Calculated properties

Compound & Symmetry & Theory & Result \\
\hline
trigonal Cu$_{3}$FeS$_{4}$ & P3m1 & r2SCAN & unit cell volume (8 atoms) 136.9 Å³ \\
MgPtSi & Pnma & r2SCAN & unit cell volume 191.5 Å³; number of formula units Z 4 \\
Li4BO2I3 & C2 & PBE & volume of the unit cell 1015 Å³; number of formula units Z 4; volume per atom 25.38 Å³ \\
trigonal Ti$_{2}$Ni$_{4}$ZnAl & P-3m1 & PBEsol & volume of the unit cell (Z = 1) 102.8 Å³ \\
trigonal ordered GaP$_{0.5}$Sb$_{0.5}$ & P3m1 & SevenNet-l3i5 (machine-learned potential) & cell volume (4 atoms) 99.36 Å³ \\
ZrMoSi2 & Pmm2 & SCAN & unit cell volume 65.27 Å³; number of formula units Z 1; volume per atom 16.32 Å³ \\
monoclinic Li$_{6}$BiSbO$_{8}$ & P2 & MACE-MPA-0 (machine-learned potential) & volume of the conventional unit cell 164.8 Å³; number of formula units Z 1 \\
monoclinic CoPtNi$_{4}$ & C2/m & MACE-MPA-0 (machine-learned potential) & unit cell volume 142.0 Å³; number of formula units Z 2 \\
tetragonal Ba$_{2}$AlSbO$_{6}$ & P4/mmm & SevenNet-l3i5 (machine-learned potential) & unit cell volume 133.0 Å³; number of formula units Z 1 \\
PdAg2Cu3Sn2 & Pm & PET-OMat-S (machine-learned potential) & unit cell volume 131.7 Å³; number of atoms in the cell 8 \\
Sn4Si7Ge & Cm & PBEsol & cell volume 591.8 Å³; number of formula units Z 2; volume per atom 24.66 Å³ \\
monoclinic GeZrSnO$_{6}$ & Cm & rigid-ion Morse (force field) & unit cell volume 217.1 Å³; number of formula units Z 2 \\